First-principles data

crystal & space group & theory & quadrupole coupling size (Sb) [MHz] & highest NQR line (Sb) [MHz] & field gradient Vzz (S) [×10²¹ V/m²] & field gradient's asymmetry (S) & quadrupole coupling size (S) [MHz] & highest NQR line (S) [MHz] \\
\hline
TiSbS$_2$ & R$\bar{3}$m & DFT-r2SCAN & 339 & 102 & 5.76 & 0.00 & 9.66 & 4.83 \\